First-principles data

ZnAuAgMn (space group F4̄3m); r²SCAN; atomic volume 15.9 Å³ per atom